Simulation summary

Ta6NbFe5 [#71]
functional: r2SCAN with spin–orbit coupling
magnetic hardness parameter: 2.56
bound on the energy product: 17 kJ/m³
spin magnetisation: 0.29 T

MgFe5Rh6 [Immm]
functional: r2SCAN with spin–orbit coupling
magnetic hardness parameter: 0.30
spin magnetisation: 1.61 T

MnPd8Au2 [#12]
functional: r2SCAN with spin–orbit coupling
magnetic hardness parameter: 1.20
bound on the energy product: 38 kJ/m³
spin magnetisation: 0.44 T

Fe3Zn [#10]
functional: r2SCAN with spin–orbit coupling
magnetic hardness parameter: 0.18
spin magnetisation: 1.85 T